{"formula": "CrMnIr₂", "sg": "Pmm2", "xc": "DFT (r2SCAN)", "magnetic moment [μ_B/atom]": 0.0}
{"formula": "BaGdAuSe3", "sg": "Cmcm", "xc": "r2SCAN+rVV10", "magnetic moment [μ_B/atom]": 0.0}
{"formula": "Fe8Ga", "sg": "I4/mmm", "xc": "DFT (r2SCAN)", "magnetic moment [μ_B/atom]": 2.3}
{"formula": "EuGd2BeO5", "sg": "P21/c", "xc": "DFT (r2SCAN)", "magnetic moment [μ_B/atom]": 0.8}
{"formula": "Fe2(SeO4)3", "sg": "R-3", "xc": "r2SCAN+U", "magnetic moment [μ_B/atom]": 0.0}
{"formula": "K3AlSe3", "sg": "P21/c", "xc": "DFT (r2SCAN)", "magnetic moment [μ_B/atom]": 0.0}
{"formula": "AgCuZnSiTe4", "sg": "I-4", "xc": "HSE06+D3", "magnetic moment [μ_B/atom]": 0.0}
{"formula": "ordered chalcopyrite zinc tin phosphide", "xc": "DFT (r2SCAN)", "magnetic moment [μ_B/atom]": 0.0}